Computed values

Calculations on amorphous Ge30Sb28Te29S13 with r2SCAN with HSE06's shift (remark: a learned potential made the glass) yield a refractive index n at λ = 1550 nm of 4.896. Calculations on a-Ge–Te–Se (39 at.% Ge, 37 at.% Te and 24 at.% Se) with r2SCAN with HSE06's shift (remark: a learned potential made the glass) yield a refractive index n at λ = 1550 nm of 3.791. With r2SCAN with HSE06's shift, we obtain for a-Ge–Se–S (12 at.% Ge, 54 at.% Se and 34 at.% S) (remark: a learned potential made the glass) a refractive index n at λ = 1550 nm of 2.367. With r2SCAN with HSE06's shift, we obtain for a-As–Se (18 at.% As and 82 at.% Se) (remark: a learned potential made the glass) a refractive index n at λ = 1550 nm of 2.731. With r2SCAN with HSE06's shift, we obtain for a-Sb–Te–Se (41 at.% Sb, 31 at.% Te and 28 at.% Se) (remark: a learned potential made the glass) a refractive index n at λ = 1550 nm of 4.371. With r2SCAN with HSE06's shift, we obtain for amorphous Sb30Ge29Te22Se19 (remark: a learned potential made the glass) a refractive index n at λ = 1550 nm of 4.696.